Simulation summary

We ran HSE06 fit to orders on Cu₃CaO₄ in Pm3̄n (transition: Néel) and found that its Curie–Weiss temperature ΘCW from a spin-model fit to HSE06 energies of magnetic orders is -265 K.